Simulation summary

With r2SCAN, we obtain for the (100) surface of LiSr4B3N6 (space group Im-3m) (ending in half a plane of Sr over N) (remark: The ionisation energy lies outside the usual range, so it may be wrong) a vertical relaxation of surface strontium (negative towards the centre of the slab) of -0.35 Å.
Calculations on the (0001) surface plane of Na2Se2 (space group P6_3/mmc, hexagonal) (terminated by a half layer of Na over Se) with r2SCAN+rVV10 yield a vertical relaxation of surface sodium (negative towards the centre of the slab) of -0.63 Å.
Calculations on the (011) surface plane of Sc2SbSe (space group Pmmn, orthorhombic) (terminated by Se over Sc) with r2SCAN yield a vertical relaxation of surface selenium (negative towards the centre of the slab) of -0.05 Å.
Calculations on the (10-12) surface plane of PdLaP (space group P6_3/mmc, hexagonal) (terminated by PdP over 2 La) with r2SCAN yield a vertical relaxation of surface palladium (negative towards the centre of the slab) of -0.13 Å and a vertical relaxation of surface phosphorus (negative towards the centre of the slab) of -0.24 Å.
Calculations on the (010) surface plane of NbCuK2S4 (space group Fddd, orthorhombic) (terminated by 2 S over K2CuNb) with r2SCAN+rVV10 yield a vertical relaxation of surface sulfur (negative towards the centre of the slab) of -0.21 Å.
With r2SCAN, we obtain for the (101) surface of DyCr2Si2 (space group I4/mmm) (ending in half a plane of Dy over Cr) a vertical relaxation of surface dysprosium (negative towards the centre of the slab) of -0.30 Å.
With r2SCAN+rVV10, we obtain for the (010) surface plane of Cd2Ba5Sb4O2 (space group C2/m, monoclinic) (terminated by Cd2Ba5Sb4O2 over Cd2Ba5Sb4O2) a vertical relaxation of surface cadmium (negative towards the centre of the slab) of -0.09 Å and a vertical relaxation of surface oxygen (negative towards the centre of the slab) of -0.26 Å.
Calculations on the (100) surface of K2SnBr6 (space group P4/mnc) (ending in half a plane of Br over half a plane of Br and K2SnBr2) with r2SCAN+rVV10 yield a vertical relaxation of surface bromine (negative towards the centre of the slab) of -0.11 Å.
Calculations on the (001) surface plane of Ag3AsSe4 (space group I-42m, tetragonal) (terminated by a half layer of Ag over 2 Se) with r2SCAN+rVV10 yield a vertical relaxation of surface silver (negative towards the centre of the slab) of -1.27 Å.
With r2SCAN, we obtain for the (111) surface plane of rock-salt TiC (space group Fm-3m, cubic) (terminated by a half layer of Ti over C) a vertical relaxation of surface titanium (negative towards the centre of the slab) of -0.26 Å.
With r2SCAN+rVV10, we obtain for the (10-10) surface plane of Bi2FeTb6 (space group P-62m, hexagonal) (terminated by Tb over Bi and Tb) a vertical relaxation of surface terbium (negative towards the centre of the slab) of -0.24 Å.
With r2SCAN, we obtain for the (10-1) surface plane of stoiberite (V2Cu5O10) (terminated by O over O, O, Cu, CuO and O) a vertical relaxation of surface oxygen (negative towards the centre of the slab) of -0.04 Å.
With r2SCAN, we obtain for the (100) surface plane of Ag2VO6P (space group C2/m, monoclinic) (terminated by O over O) a vertical relaxation of surface oxygen (negative towards the centre of the slab) of -0.21 Å.
Calculations on the (110) surface plane of FeTa4P (space group P4/mcc, tetragonal) (terminated by a half layer of Ta over Ta, FeP, Ta, 2 Ta and Ta) with r2SCAN yield a vertical relaxation of surface tantalum (negative towards the centre of the slab) of -0.30 Å.
With r2SCAN, we obtain for the (10-10) surface plane of SnTi2 (space group P6_3/mmc, hexagonal) (terminated by a half layer of Ti over TiSn) a vertical relaxation of surface titanium (negative towards the centre of the slab) of -0.43 Å.
Calculations on the (11-20) surface plane of Pt4La3 (space group R-3, rhombohedral) (terminated by a half layer of Pt over La) with r2SCAN yield a vertical relaxation of surface platinum (negative towards the centre of the slab) of -0.47 Å.